Simulation summary

RhTa (P21/m) was studied in r²SCAN, where its volume of the conventional unit cell equals 63.23 Å³ and its number of formula units Z equals 2.

Y3Ni2Si2I (P63/mmc) was studied in r²SCAN, where its volume of the conventional unit cell equals 343.2 Å³ and its number of formula units Z equals 2.

Pb5C4Ge (R3m) was studied in LDA, where its volume of the conventional unit cell (hexagonal axes, Z = 3) equals 606.2 Å³.

AlV2TaNb2 (C2/m) was studied in PET-MAD-S 1.6 (machine-learned potential), where its volume of the conventional unit cell equals 197.7 Å³, its number of formula units Z equals 2 and its volume per atom equals 16.47 Å³.

Zr5Sn3S (P63/mcm) was studied in r²SCAN, where its volume of the conventional unit cell (18 atoms) equals 379.8 Å³.

Within HSE, Na2HfWO6 (R-3) is found to have a volume of the conventional unit cell (hexagonal axes) of 359.8 Å³ and a number of atoms in the cell of 30.

Within r2SCAN+rVV10, LaHS (P63/mmc) is found to have a volume of the conventional unit cell (Z = 2) of 107.6 Å³.

Within r²SCAN, LiNbO2 (P63/mmc) is found to have a volume of the conventional unit cell (Z = 2) of 76.02 Å³.